Computed values

crystal; symmetry; functional; lead of the best altermagnetic order over the best other [meV per magnetic atom]
Cr2LiO4; Fd-3m, No. 227; r2SCAN+U; -10.9
O7Tc2Y2; Fd-3m, No. 227; DFT (r2SCAN); -6.0